1. YRhSb (space group P-62m): r2SCAN meta-GGA ħω_p 2.35 eV, root mean square (RMS) electron velocity on the Fermi surface 2.78 ×10⁵ m/s, bulk resistivity × electron mean free path 28.9 ×10⁻¹⁶ Ω m², plasma frequency along the direction where it is lowest 1.98 eV, Drude plasma energy (maximum over directions) 2.95 eV, figure of merit ρλ along the optimal transport axis 20.3 ×10⁻¹⁶ Ω m²
2. Sr$_{3}$AuGa$_{3}$Ge$_{2}$ (space group P-62m): r2SCAN meta-GGA ħω_p 2.93 eV, root mean square (RMS) electron velocity on the Fermi surface 6.03 ×10⁵ m/s, bulk resistivity × electron mean free path 35.9 ×10⁻¹⁶ Ω m², plasma frequency along the direction where it is lowest 2.60 eV, Drude plasma energy (maximum over directions) 3.49 eV, figure of merit ρλ along the optimal transport axis 25.4 ×10⁻¹⁶ Ω m²
3. FePd$_{2}$Au (space group P4/mmm): r2SCAN meta-GGA ħω_p 3.13 eV, root mean square (RMS) electron velocity on the Fermi surface 4.27 ×10⁵ m/s, bulk resistivity × electron mean free path 22.7 ×10⁻¹⁶ Ω m², plasma frequency along the direction where it is lowest 3.00 eV, Drude plasma energy (maximum over directions) 3.39 eV, figure of merit ρλ along the optimal transport axis 18.5 ×10⁻¹⁶ Ω m²
4. Cu$_{3}$Co$_{4}$O$_{12}$ (space group Im-3): r²SCAN+U ħω_p 1.49 eV, root mean square (RMS) electron velocity on the Fermi surface 1.12 ×10⁵ m/s, bulk resistivity × electron mean free path 26.9 ×10⁻¹⁶ Ω m², spin polarization of the current -100 %
5. Mg$_{4}$Pt$_{2}$Ga$_{3}$ (space group C2/m): r2SCAN meta-GGA ħω_p 4.62 eV, root mean square (RMS) electron velocity on the Fermi surface 7.58 ×10⁵ m/s, bulk resistivity × electron mean free path 18.7 ×10⁻¹⁶ Ω m², plasma frequency along the direction where it is lowest 3.74 eV, Drude plasma energy (maximum over directions) 5.42 eV, figure of merit ρλ along the optimal transport axis 14.6 ×10⁻¹⁶ Ω m²
6. La$_{2}$Pt$_{4}$CuSb$_{3}$ (space group P-4m2): r2SCAN meta-GGA ħω_p 3.50 eV, root mean square (RMS) electron velocity on the Fermi surface 5.16 ×10⁵ m/s, bulk resistivity × electron mean free path 22.1 ×10⁻¹⁶ Ω m², plasma frequency along the direction where it is lowest 2.14 eV, Drude plasma energy (maximum over directions) 4.00 eV, figure of merit ρλ along the optimal transport axis 17.1 ×10⁻¹⁶ Ω m²
7. Zr$_{3}$Pd$_{4}$In$_{2}$ (space group P-3m1): r2SCAN meta-GGA ħω_p 2.15 eV, root mean square (RMS) electron velocity on the Fermi surface 2.51 ×10⁵ m/s, bulk resistivity × electron mean free path 29.9 ×10⁻¹⁶ Ω m², plasma frequency along the direction where it is lowest 2.06 eV, Drude plasma energy (maximum over directions) 2.32 eV, figure of merit ρλ along the optimal transport axis 28.8 ×10⁻¹⁶ Ω m²
8. ScHf$_{3}$Zn$_{4}$ (space group Pmmm): r2SCAN meta-GGA ħω_p 3.03 eV, root mean square (RMS) electron velocity on the Fermi surface 3.24 ×10⁵ m/s, bulk resistivity × electron mean free path 19.7 ×10⁻¹⁶ Ω m², plasma frequency along the direction where it is lowest 2.64 eV, Drude plasma energy (maximum over directions) 3.28 eV, figure of merit ρλ along the optimal transport axis 17.5 ×10⁻¹⁶ Ω m²
9. ScHfIn$_{2}$ (space group Cmmm): r2SCAN meta-GGA ħω_p 4.10 eV, root mean square (RMS) electron velocity on the Fermi surface 5.30 ×10⁵ m/s, bulk resistivity × electron mean free path 16.3 ×10⁻¹⁶ Ω m², plasma frequency along the direction where it is lowest 3.41 eV, Drude plasma energy (maximum over directions) 4.72 eV, figure of merit ρλ along the optimal transport axis 12.4 ×10⁻¹⁶ Ω m²
10. ScZnSn2 (space group P4/mmm): r2SCAN meta-GGA ħω_p 6.74 eV, root mean square (RMS) electron velocity on the Fermi surface 9.12 ×10⁵ m/s, bulk resistivity × electron mean free path 10.7 ×10⁻¹⁶ Ω m², plasma frequency along the direction where it is lowest 5.93 eV, Drude plasma energy (maximum over directions) 7.11 eV, figure of merit ρλ along the optimal transport axis 9.74 ×10⁻¹⁶ Ω m²
11. MgTa$_{4}$Rh$_{5}$ (space group P4/mmm): r2SCAN meta-GGA ħω_p 5.66 eV, root mean square (RMS) electron velocity on the Fermi surface 4.86 ×10⁵ m/s, bulk resistivity × electron mean free path 8.26 ×10⁻¹⁶ Ω m², plasma frequency along the direction where it is lowest 4.98 eV, Drude plasma energy (maximum over directions) 5.97 eV, figure of merit ρλ along the optimal transport axis 7.38 ×10⁻¹⁶ Ω m²
12. V$_{2}$CAs MAX phase: r2SCAN meta-GGA ħω_p 4.03 eV, root mean square (RMS) electron velocity on the Fermi surface 3.49 ×10⁵ m/s, bulk resistivity × electron mean free path 11.7 ×10⁻¹⁶ Ω m², plasma frequency along the direction where it is lowest 3.72 eV, Drude plasma energy (maximum over directions) 4.58 eV, figure of merit ρλ along the optimal transport axis 9.35 ×10⁻¹⁶ Ω m²
13. Ta2WS6 (space group C2/m): r²SCAN+rVV10 ħω_p 1.82 eV, root mean square (RMS) electron velocity on the Fermi surface 2.95 ×10⁵ m/s, bulk resistivity × electron mean free path 47.2 ×10⁻¹⁶ Ω m², plasma frequency along the direction where it is lowest 0.98 eV, Drude plasma energy (maximum over directions) 2.73 eV, figure of merit ρλ along the optimal transport axis 22.6 ×10⁻¹⁶ Ω m²
14. HfIrCuIn (space group F-43m): r2SCAN meta-GGA ħω_p 4.68 eV, root mean square (RMS) electron velocity on the Fermi surface 5.08 ×10⁵ m/s, bulk resistivity × electron mean free path 11.7 ×10⁻¹⁶ Ω m²
15. Cs2Pd2Au (space group R-3m): r²SCAN+rVV10 ħω_p 3.60 eV, root mean square (RMS) electron velocity on the Fermi surface 6.00 ×10⁵ m/s, bulk resistivity × electron mean free path 25.7 ×10⁻¹⁶ Ω m², plasma frequency along the direction where it is lowest 1.58 eV, Drude plasma energy (maximum over directions) 4.27 eV, figure of merit ρλ along the optimal transport axis 18.7 ×10⁻¹⁶ Ω m²
16. TaFeRuZn (space group F-43m): r2SCAN meta-GGA ħω_p 2.00 eV, root mean square (RMS) electron velocity on the Fermi surface 2.56 ×10⁵ m/s, bulk resistivity × electron mean free path 36.8 ×10⁻¹⁶ Ω m²
17. Tb$_{2}$FeSi$_{2}$ (space group C2/m): r2SCAN meta-GGA ħω_p 1.18 eV, root mean square (RMS) electron velocity on the Fermi surface 1.59 ×10⁵ m/s, bulk resistivity × electron mean free path 61.3 ×10⁻¹⁶ Ω m², plasma frequency along the direction where it is lowest 1.07 eV, Drude plasma energy (maximum over directions) 1.32 eV, figure of merit ρλ along the optimal transport axis 49.0 ×10⁻¹⁶ Ω m²
18. CaGaSb (space group Cmcm): r²SCAN+rVV10 ħω_p 1.27 eV, root mean square (RMS) electron velocity on the Fermi surface 4.53 ×10⁵ m/s, bulk resistivity × electron mean free path 149 ×10⁻¹⁶ Ω m², plasma frequency along the direction where it is lowest 0.82 eV, Drude plasma energy (maximum over directions) 1.81 eV, figure of merit ρλ along the optimal transport axis 82.5 ×10⁻¹⁶ Ω m²
19. Sr$_{5}$Au$_{2}$ (space group C2/c): r2SCAN meta-GGA ħω_p 2.27 eV, root mean square (RMS) electron velocity on the Fermi surface 3.09 ×10⁵ m/s, bulk resistivity × electron mean free path 31.1 ×10⁻¹⁶ Ω m², plasma frequency along the direction where it is lowest 2.05 eV, Drude plasma energy (maximum over directions) 2.41 eV, figure of merit ρλ along the optimal transport axis 27.9 ×10⁻¹⁶ Ω m²
20. ordered HfGa$_{0.5}$Al$_{2.5}$ (space group Pbam): r2SCAN meta-GGA ħω_p 6.69 eV, root mean square (RMS) electron velocity on the Fermi surface 8.60 ×10⁵ m/s, bulk resistivity × electron mean free path 10.0 ×10⁻¹⁶ Ω m², plasma frequency along the direction where it is lowest 6.48 eV, Drude plasma energy (maximum over directions) 6.79 eV, figure of merit ρλ along the optimal transport axis 9.74 ×10⁻¹⁶ Ω m²
21. BaAuGaGe2 (space group I-4m2): r2SCAN meta-GGA ħω_p 3.88 eV, root mean square (RMS) electron velocity on the Fermi surface 7.91 ×10⁵ m/s, bulk resistivity × electron mean free path 27.6 ×10⁻¹⁶ Ω m², plasma frequency along the direction where it is lowest 3.61 eV, Drude plasma energy (maximum over directions) 4.00 eV, figure of merit ρλ along the optimal transport axis 25.9 ×10⁻¹⁶ Ω m²
22. Nb$_{5}$Pt$_{3}$O (space group P6$_{3}$/mcm): r2SCAN meta-GGA ħω_p 2.84 eV, root mean square (RMS) electron velocity on the Fermi surface 2.57 ×10⁵ m/s, bulk resistivity × electron mean free path 19.1 ×10⁻¹⁶ Ω m², plasma frequency along the direction where it is lowest 1.97 eV, Drude plasma energy (maximum over directions) 4.05 eV, figure of merit ρλ along the optimal transport axis 11.6 ×10⁻¹⁶ Ω m²
23. YMgAu2Ga2 (space group P-3m1): r2SCAN meta-GGA ħω_p 5.72 eV, root mean square (RMS) electron velocity on the Fermi surface 7.30 ×10⁵ m/s, bulk resistivity × electron mean free path 11.6 ×10⁻¹⁶ Ω m², plasma frequency along the direction where it is lowest 5.09 eV, Drude plasma energy (maximum over directions) 6.02 eV, figure of merit ρλ along the optimal transport axis 10.8 ×10⁻¹⁶ Ω m²
24. Tl$_{2}$CrU$_{2}$S$_{6}$ (space group C2/m): r²SCAN+rVV10 ħω_p 0.41 eV, root mean square (RMS) electron velocity on the Fermi surface 0.98 ×10⁵ m/s, bulk resistivity × electron mean free path 314 ×10⁻¹⁶ Ω m², plasma frequency along the direction where it is lowest 0.29 eV, Drude plasma energy (maximum over directions) 0.49 eV, figure of merit ρλ along the optimal transport axis 231 ×10⁻¹⁶ Ω m²
25. SrAg$_{2}$In$_{5}$ (space group Immm): r2SCAN meta-GGA ħω_p 5.01 eV, root mean square (RMS) electron velocity on the Fermi surface 8.84 ×10⁵ m/s, bulk resistivity × electron mean free path 18.0 ×10⁻¹⁶ Ω m², plasma frequency along the direction where it is lowest 4.38 eV, Drude plasma energy (maximum over directions) 5.73 eV, figure of merit ρλ along the optimal transport axis 13.9 ×10⁻¹⁶ Ω m²
26. La$_{2}$Pd$_{2}$Ag (space group P4/mbm): r2SCAN meta-GGA ħω_p 3.42 eV, root mean square (RMS) electron velocity on the Fermi surface 3.80 ×10⁵ m/s, bulk resistivity × electron mean free path 17.4 ×10⁻¹⁶ Ω m², plasma frequency along the direction where it is lowest 3.34 eV, Drude plasma energy (maximum over directions) 3.56 eV, figure of merit ρλ along the optimal transport axis 15.3 ×10⁻¹⁶ Ω m²
27. RuRhSn$_{4}$ (space group I4/mcm): r2SCAN meta-GGA ħω_p 4.27 eV, root mean square (RMS) electron velocity on the Fermi surface 5.63 ×10⁵ m/s, bulk resistivity × electron mean free path 16.4 ×10⁻¹⁶ Ω m², plasma frequency along the direction where it is lowest 3.41 eV, Drude plasma energy (maximum over directions) 4.65 eV, figure of merit ρλ along the optimal transport axis 14.1 ×10⁻¹⁶ Ω m²
28. Mg3RhPd2 (space group P4/mmm): r2SCAN meta-GGA ħω_p 5.19 eV, root mean square (RMS) electron velocity on the Fermi surface 7.72 ×10⁵ m/s, bulk resistivity × electron mean free path 15.6 ×10⁻¹⁶ Ω m², plasma frequency along the direction where it is lowest 5.14 eV, Drude plasma energy (maximum over directions) 5.29 eV, figure of merit ρλ along the optimal transport axis 15.0 ×10⁻¹⁶ Ω m²
29. Mg$_{4}$NiAu$_{3}$ (space group P4/mmm): r2SCAN meta-GGA ħω_p 7.06 eV, root mean square (RMS) electron velocity on the Fermi surface 9.93 ×10⁵ m/s, bulk resistivity × electron mean free path 10.3 ×10⁻¹⁶ Ω m², plasma frequency along the direction where it is lowest 5.98 eV, Drude plasma energy (maximum over directions) 7.55 eV, figure of merit ρλ along the optimal transport axis 9.19 ×10⁻¹⁶ Ω m²
30. YMg$_{3}$Cu$_{2}$ (space group P6$_{3}$/mmc): r2SCAN meta-GGA ħω_p 4.24 eV, root mean square (RMS) electron velocity on the Fermi surface 4.42 ×10⁵ m/s, bulk resistivity × electron mean free path 13.4 ×10⁻¹⁶ Ω m², plasma frequency along the direction where it is lowest 4.13 eV, Drude plasma energy (maximum over directions) 4.29 eV, figure of merit ρλ along the optimal transport axis 13.0 ×10⁻¹⁶ Ω m²
31. Sc$_{2}$NbRu$_{3}$ (space group Cmmm): r2SCAN meta-GGA ħω_p 5.04 eV, root mean square (RMS) electron velocity on the Fermi surface 7.31 ×10⁵ m/s, bulk resistivity × electron mean free path 14.9 ×10⁻¹⁶ Ω m², plasma frequency along the direction where it is lowest 4.71 eV, Drude plasma energy (maximum over directions) 5.24 eV, figure of merit ρλ along the optimal transport axis 13.7 ×10⁻¹⁶ Ω m²
32. Cu2AuSn4 (space group R-3m): r2SCAN meta-GGA ħω_p 7.21 eV, root mean square (RMS) electron velocity on the Fermi surface 11.1 ×10⁵ m/s, bulk resistivity × electron mean free path 11.1 ×10⁻¹⁶ Ω m², plasma frequency along the direction where it is lowest 6.61 eV, Drude plasma energy (maximum over directions) 7.49 eV, figure of merit ρλ along the optimal transport axis 10.3 ×10⁻¹⁶ Ω m²